Task: estimate the r²SCAN shifted to the HSE06 gap result for BaCuTiS3 in Cmcm.
Answer: calculated onset energy in excess of the band gap E_g 0.31 eV, direct absorption onset at α = 10 μm⁻¹ 2.61 eV, 589 nm absorption coefficient due to k-conserving transitions 0.66 per μm and ideal PCE at 0.5 μm absorber thickness (direct transitions only) 16.7 %

Q: What does RPBE give for sodium chlorate in P2_13?
A: The bulk modulus B is 17 GPa.
Experimentally, it has a bulk modulus of 25.6 GPa (298 K, adiabatic).

Q: What does r²SCAN with HSE06 band edges give for the Al_{Cu} defect in alpha-cuprous aluminum chloride (remark: further charges may be stable)?
A: The PL band width W(300 K) for electron capture by the +1 state is 0.69 eV.

Task: estimate the r²SCAN result for La2MgGe3 in Pnma.
Answer: D(E_F) 0.11 per eV per atom

Q: What does r²SCAN+rVV10 give for BaPtBi in P-6m2?
A: The calculated band-gap energy is 0.00 eV.

Q: What does r²SCAN give for BaCeAcN3 in P2_1/m?
A: The m* of holes at 5° from the a-axis is 0.44 m_e, the m_h* (∥ b) is 0.98 m_e and the effective mass of holes at 5° to the ab-plane normal is 2.6 m_e.

Task: estimate the HSE06 result for Mg on In's site in Sc4In2O9 in P-3c1 (remark: further charges may be stable).
Answer: (-/0) CTL above the VBM 0.62 eV and (-/0) CTL below the CBM 4.80 eV

Q: What does r²SCAN+SOC give for AlTaS4 in P2/m (remark: The undoped crystal's own electrons and holes change the coefficient by 10 μV/K or more up to 10¹⁸ per cm³ at 300 K, up to 10²⁰ at 600 K and up to 10²⁰ at 900 K, and the second set's often at heavier doping and lower temperature too. Those values, of which some even have their sign reversed, hang on the gap, and on giving electrons and holes the same relaxation time. r2SCAN usually makes a gap too narrow. HSE06 gives these bands a gap of 0.55 eV)?
A: The undoped thermopower S at room temperature with relaxation time inversely proportional to the DOS is -190 μV K⁻¹, the undoped thermopower S at 600 K with relaxation time inversely proportional to the DOS is -148 μV K⁻¹ and the undoped thermopower S at 900 K with relaxation time inversely proportional to the DOS is -139 μV K⁻¹.

Task: estimate the r²SCAN result for V2RuIr in Immm.
Answer: unsigned on-site spin magnetic moment (V, w/ SOC) 0.72 μB

Q: What does r²SCAN give for Hf2ZrO in Cc (+1% equibiaxial strain in (001), other strain components zero)?
A: The density of states N(E) averaged over approximately E_F ± 0.2 eV is 0.311 states/eV per atom, the strain energy is 3.855 meV atom⁻¹ and the mean in-plane stress (negative in compression) is 3.435 GPa.

Q: What does r²SCAN+U give for AcUZrO6 in P-31c?
A: The density-of-states mass of conduction electrons is 11 m_e, the N_c at room temperature is 9.6e+20 cm⁻³, the energy difference from the first conduction band to the next with the same spin is 0.00 eV, the E_CBM(opposite spin) − E_CBM is 0.27 eV, the m_dh* is 25 m_e and the effective valence band density of states (300 K) is 3.2e+21 cm⁻³.

Task: estimate the r²SCAN result for ScZr3Pt2 in Pmc2_1.
Answer: average imaginary part of the interband relative permittivity (800–2500 nm) 32

Task: estimate the HISS+SOC result for BaCa4Bi2O2 in Pmm2.
Answer: conduction-band effective mass 0.16 m_e

Task: estimate the r²SCAN+rVV10 result for C10H14B2CdCl4N2O4 in P-1.
Answer: B/G 2.64, compressional wave velocity 3.93 km s⁻¹, transverse sound velocity 1.97 km s⁻¹, Debye sound velocity v_D 2.21 km s⁻¹, Debye characteristic temperature 297 K and κ_L,min 0.89 W m⁻¹ K⁻¹

Task: estimate the r²SCAN result for Gd4O4Se3 in Amm2.
Answer: ΔE_f -3.04 eV atom⁻¹

Task: estimate the r²SCAN+rVV10 result for TlIBr3 in P-1.
Answer: convex hull distance ΔE_hull 81 meV atom⁻¹, cohesive energy per atom 2.03 eV atom⁻¹, crystal density 5.63 g/cc and heat of formation with spin-orbit effects included -0.350 eV atom⁻¹